ScCe3Tl4S8 (space group R-3m, no. 166) by r²SCAN+rVV10 -> magnetic moment at the Ce site 0.98 μ_B
MnNiBi2O6 (space group P2_1/c, no. 14) by r²SCAN+U -> magnetic moment at the Ni site 1.66 μ_B, magnetic moment at the Mn site 2.73 μ_B
IrNa2Rb3O6 (space group C2/m, no. 12) by DFT-r2SCAN -> magnetic moment at the Ir site 0.79 μ_B
Ti5MnCo4 (space group P4/mmm) by DFT-r2SCAN -> magnetic moment at the Mn site 0.05 μ_B
ZnCu3Zr4 (space group P4/mmm, no. 123) by DFT-r2SCAN -> magnetic moment at the Zr site 0.36 μ_B
RbLiUCl5 (space group C2/c) by r²SCAN+U -> magnetic moment at the U site 2.72 μ_B
CaPdNpSe3 (space group P21/m) by DFT-r2SCAN -> magnetic moment at the Np site 3.46 μ_B
VMnRbCl6 (space group C2, no. 5) by r²SCAN+U+rVV10 -> magnetic moment at the Mn site 4.49 μ_B, magnetic moment at the V site 1.76 μ_B
Fe11MoC4 (space group P1, no. 1) by DFT-r2SCAN -> magnetic moment at the Mo site -0.18 μ_B
EuAlH5 (space group P212121) by DFT-r2SCAN -> magnetic moment at the Eu site 6.68 μ_B
C16H28CuN2O10S4 (space group P-1, no. 2) by r²SCAN+rVV10 -> magnetic moment at the Cu site 0.41 μ_B
Sc12Co6Si (space group Im-3) by DFT-r2SCAN -> magnetic moment at the Sc site -0.13 μ_B, magnetic moment at the Co site 0.72 μ_B